DFT results

Crystal; Space group; Case; Method; Remark; Result
K4ZnSb2; No. 166; (10-10) slab, 5.1 Å thick film; LDA; -; surface electron affinity χ 1.81 eV
TiRh6In5; No. 65; -; r2SCAN; -; "avg. Bader vol. (Ti) 9.7 Å^3; avg. Bader vol. (Rh) 18.2 Å^3; avg. Bader vol. (In) 15.0 Å^3"
TlPtBiO6; No. 149; -; r2SCAN; -; cell volume per atom 13.2 Å^3/atom
Ba2ScNbO6; No. 38; (010)-plane biaxial strain: -4.5%, cell clamped out of plane; PBEsol; without LO-TO splitting; maximum zone-center phonon frequency (no LO-TO splitting) 872 cm^-1